DFT results

[DFT (r2SCAN)] SrKAsO₄ (P2₁2₁2₁, orthorhombic): potassium 3p occupation number per atom = 6.0, band center ε_3p − E_VBM of occupied K states = -11.27 eV, arsenic 4s occupation number per atom = 0.5, band center ε_4s − E_VBM of occupied As states = -7.39 eV, arsenic 4p occupation number per atom = 1.2, band center ε_4p − E_VBM of occupied As states = -3.95 eV
[r²SCAN+U] SnMnZnO₄ (P4₁22, tetragonal): Zn-projected mean phonon frequency = 173 cm⁻¹, Mn-projected mean phonon frequency = 199 cm⁻¹, Sn-projected mean phonon frequency = 210 cm⁻¹, O-projected mean phonon frequency = 433 cm⁻¹